Simulation summary

HSE06 run on RbSbB2O6 (space group Pmn2_1) finished: total magnetic moment = 0.00 μB per formula unit
r²SCAN run on In7Te10 (space group R32) finished: total magnetic moment = 0.00 μB per formula unit
r²SCAN run on Pr2Ga2Ge (space group Immm) (remark: 4f moments left out) finished: total magnetic moment = 0.77 μB per formula unit
r2SCAN+rVV10 run on CuMoTe2S6 (space group P2) finished: total magnetic moment = 0.00 μB per formula unit
PBEsol+SOC run on NpPSe (space group P4/nmm) (remark: another spin order may be lower) finished: total magnetic moment = 3.00 μB per formula unit
r²SCAN run on LuSiO (space group R-3m) finished: total magnetic moment = 0.00 μB per formula unit
r²SCAN run on Li5Ag4Sb3 (space group I-4m2) finished: total magnetic moment = 0.00 μB per formula unit
r²SCAN run on BeSiO3 (space group Cmme) finished: total magnetic moment = 0.00 μB per formula unit
LDA run on CdHgMn2Te4 (space group P3m1) (remark: not the ground state) finished: total magnetic moment = 9.98 μB per formula unit
GGA-PBE run on Cs4IrPtF12 (space group P-3m1) (remark: another spin order may be lower) finished: total magnetic moment = 1.00 μB per formula unit
LDA run on CrCuTe4 (space group P2/m) (remark: other calculations of this phase find no net moment) finished: total magnetic moment = 2.59 μB per formula unit
r²SCAN run on cubic perovskite BaNbO3 (space group Pm-3m) finished: total magnetic moment = 0.00 μB per formula unit
r²SCAN run on Li4HfRuO6 (space group C2) finished: total magnetic moment = 0.00 μB per formula unit
HSE06 run on Ba2Mg4Bi3Sb (space group P3m1) finished: total magnetic moment = 0.00 μB per formula unit
r2SCAN+rVV10 run on HfSbSiSe6 (space group C2/m) finished: total magnetic moment = 0.00 μB per formula unit
GGA-PBE run on Hf3N4 (space group Cm) finished: total magnetic moment = 0.00 μB per formula unit
r²SCAN run on Cu2Zn3O4 (space group Pca21) finished: total magnetic moment = 0.00 μB per formula unit
r²SCAN run on Ba8Ta7O24 (space group P3m1) finished: total magnetic moment = 0.00 μB per formula unit
HSE06 run on RhCo (space group I4_1/amd) (remark: another spin order may be lower) finished: total magnetic moment = 3.11 μB per formula unit
r²SCAN run on BaRu2Ge2 (space group I4/mmm) finished: total magnetic moment = 0.00 μB per formula unit
HSE06 run on Fe2OSe (space group P4/mmm) (remark: not the ground state) finished: total magnetic moment = 7.99 μB per formula unit
r²SCAN run on ZnScMoS4 (space group Imma) finished: total magnetic moment = 0.00 μB per formula unit
r²SCAN run on MnIrB2 (space group Amm2) finished: total magnetic moment = 3.31 μB per formula unit
r²SCAN run on Ti9O2N4 (space group P-3c1) finished: total magnetic moment = 0.00 μB per formula unit
r²SCAN run on LaNiAsO (space group P4/nmm) finished: total magnetic moment = 0.00 μB per formula unit
r²SCAN run on ScZrPdAu (space group Pmm2) finished: total magnetic moment = 0.00 μB per formula unit
r2SCAN+rVV10 run on AgVF4 (space group I41md) finished: total magnetic moment = 0.00 μB per formula unit
r²SCAN run on VCu (space group Pbcm) finished: total magnetic moment = 0.00 μB per formula unit
r²SCAN run on PrMgNi4H4 (space group Pmn21) (remark: 4f moments left out) finished: total magnetic moment = 0.00 μB per formula unit
LDA run on Bi2RuFeO6 (space group C2/m) (remark: another spin order may be lower) finished: total magnetic moment = 4.55 μB per formula unit
r²SCAN run on GdAu2In7 (space group I4/mmm) finished: total magnetic moment = 7.06 μB per formula unit
r2SCAN+rVV10 run on ScHSe (space group P-6m2) finished: total magnetic moment = 0.00 μB per formula unit